ordered Mg0.2Cd0.4Zn0.4Te (R3m) / PET-OMat-S+D3(BJ) (machine-learned potential) / volume of the conventional unit cell (hexagonal axes) 951.4 Å³ / number of atoms in the cell 30
CoCu (P-3m1) / EAM (force field) / volume of the unit cell (12 atoms) 141.0 Å³ / volume per atom 11.75 Å³
Sn4Ge7C (P3m1) / r2SCAN / cell volume V 298.6 Å³ / number of formula units Z 1 / volume per atom 24.88 Å³
Li3Ge (Fm-3m) / PBE / volume of the unit cell (Z = 4) 240.8 Å³
Rb2GeO3 (Cmc2_1) / r2SCAN / volume of the unit cell 483.1 Å³ / number of formula units Z 4
Pb2InPd2RuMg3 (Amm2) / r²SCAN+rVV10+SOC / cell volume V (18 atoms) 342.7 Å³
BeLiKF4 (P6_3) / PBE / volume of the unit cell (Z = 2) 199.6 Å³ / volume per atom 14.26 Å³
GaSc6N7 (R-3) / PBEsol / volume of the unit cell (hexagonal axes, 42 atoms) 459.3 Å³
NaCl (table salt) (P6_3/mmc) / PBE (remark: doubtful) / volume of the conventional unit cell (4 atoms) 111.8 Å³ / volume per atom 27.94 Å³
molybdenum(VI) oxide-II / r²SCAN+rVV10 / unit cell volume (8 atoms) 98.80 Å³
C16H12N2S2 (P2_1/m) / r²SCAN+rVV10 / volume of the conventional unit cell 618.9 Å³ / number of formula units Z 2
ordered Al0.75In0.25Sb (P-43m) / PET-OMAD-S+D3(BJ) (machine-learned potential) / cell volume 235.0 Å³ / number of atoms in the cell 8
NiPtW (P4/nmm) / r2SCAN / unit cell volume (Z = 2) 83.77 Å³ / volume per atom 13.96 Å³
AcTb3S6 (P2_1/m) / r²SCAN+rVV10 / unit cell volume 491.6 Å³ / number of atoms in the cell 20 / volume per atom 24.58 Å³
Li2BaSe2 (P-3m1) / r²SCAN+rVV10 / cell volume 126.4 Å³ / number of formula units Z 1
Al5NiRu5Nb (I-4m2) / optB86b-vdW / unit cell volume (24 atoms) 326.8 Å³ / volume per atom 13.62 Å³
Bi2Cd3S2Cl8 (C2/m) / PBE+D3(BJ) / unit cell volume 783.1 Å³ / number of atoms in the cell 30
Sc2Sr3O5I2 (I4/mmm) / HSE06+D3 / cell volume V (24 atoms) 449.0 Å³
BeHg3STe3 (R3m) / MACE-MPA-0 (machine-learned potential) / conventional cell volume (hexagonal axes, Z = 3) 740.2 Å³ / volume per atom 30.84 Å³
Sn4InSr (C2/m) / LDA / cell volume (Z = 2) 331.7 Å³ / volume per atom 27.64 Å³
Sn2Rb2O3 (R-3m) / r2SCAN / volume of the unit cell (hexagonal axes) 489.1 Å³ / number of formula units Z 3
Cr5Ga (Cmmm) / r2SCAN / unit cell volume (Z = 2) 160.0 Å³
In5P3Sb2 (R3m) / PET-OMAD-S (machine-learned potential) / volume of the unit cell (hexagonal axes) 864.9 Å³ / number of formula units Z 3 / volume per atom 28.83 Å³
Hg3Li (P6_3/mmc) / r2SCAN / volume of the unit cell (8 atoms) 172.1 Å³
Sn2NiY3 (Pnma) / r2SCAN / unit cell volume 611.5 Å³ / number of atoms in the cell 24
Li3NaS4 (C222) / r2SCAN / conventional cell volume 365.1 Å³ / number of formula units Z 2
RhPtAg (P2/m) / PBEsol / cell volume V 89.68 Å³ / number of atoms in the cell 6
Ba3MgZn2Si3 (P-62m) / r2SCAN / unit-cell volume 252.5 Å³ / number of atoms in the cell 9
CrPtSbO6 (P4_2nm) / HSE06 / volume of the unit cell (18 atoms) 192.8 Å³ / volume per atom 10.71 Å³
Zn2GeSiN4 (I-4) / PBEsol / unit-cell volume 171.8 Å³ / number of formula units Z 2
HfAgBaNaS4 (I-4) / PBEsol / cell volume (Z = 2) 399.8 Å³
SiSTe (R-3m) / rVV10 / volume of the conventional unit cell (hexagonal axes, 18 atoms) 420.0 Å³